DFT results

Formula; Space group; Functional; Remark; Total energy with respect to the Pmn21-ordered phase [meV per atom]
RuPN; P21/c; N12; doubtful: it includes the strain energy of another functional's geometry; 106.8